Crystal; Space group; Case; Theory; Lowest Γ-point phonon frequency excluding acoustic modes (imaginary reported as negative) [cm^-1]
Fe2CuAl3; P4/mmm; -0.75% uniaxial strain along [110]; PET-OMat-S (machine-learned potential); 138.6
Ta2Ge; I4/mmm; -; PET-MAD-S 1.6 (machine-learned potential); 130.1